According to SCAN, Al₇Ag (No. 12) has a density of states within about 0.2 eV of the Fermi level of 0.359 states/eV per atom. At the DFT (r2SCAN) level, Pd₆Fe (No. 12) shows a net moment of 0.77 μB per atom. At the HSE06 with spin–orbit coupling level, holes in Cd₂BaLi₂Ge₂ (No. 166) shows a Seebeck coefficient at 900 K (doping 1e+18 per cm³) of -18 μV/K, a Seebeck coefficient at 900 K (doping 1e+19 per cm³) of -18 μV/K, a Seebeck coefficient at 900 K (doping 1e+20 per cm³) of -17 μV/K and a Seebeck coefficient at 900 K (doping 1e+21 per cm³) of 0 μV/K. According to r2SCAN+rVV10, C6H12N6O8Pt (P21/c) has an energy above hull of 94 meV/atom, a cohesive energy of 4.67 eV/atom, a density of 2.75 g/cm³ and a formation energy with spin-orbit coupling of -0.665 eV/atom.